Formula & Method & Result \\
\hline
MnPd(001) on orthorhombic perovskite BaTiO$_3$(100) & r²SCAN+rVV10 & shortest nearest-neighbor distance across the interface 1.96 Å; dipole-induced potential shift at the interface 0.0567 eV \\
Co$_2$MnGe(100) on InGaP$_2$(001) [zincblende (100)], lattice match 3 & r²SCAN+rVV10 & shortest nearest-neighbor distance across the interface 2.19 Å; dipole-induced potential shift at the interface -0.265 eV \\
P41212 SiO2(100) on I4/mmm Sr2ZnN2(110) & r²SCAN+rVV10 & shortest nearest-neighbor distance across the interface 1.68 Å \\
I41md NbP(001) on I41/amd In2S3(001) & r²SCAN+rVV10 & shortest nearest-neighbor distance across the interface 2.35 Å \\
Y$_2$BiO$_2$(101) on KAuO$_2$(011) & r²SCAN+rVV10 & shortest nearest-neighbor distance across the interface 2.13 Å; dipole-induced potential shift at the interface -1.02 eV \\
P4/mbm Nb3Si2(110) on C2/m SrBi2O4(100) & r²SCAN+rVV10 & shortest nearest-neighbor distance across the interface 1.63 Å; dipole-induced potential shift at the interface 2.21 eV \\
SrPd$_5$(10$\bar{1}$0) on rhombohedral Ga$_2$O$_3$(10$\bar{1}$1) & r²SCAN+rVV10 & shortest nearest-neighbor distance across the interface 2.18 Å; dipole-induced potential shift at the interface -2.36 eV \\
MoSi$_2$(001) on TaP(001) & r²SCAN+rVV10 & shortest nearest-neighbor distance across the interface 2.54 Å \\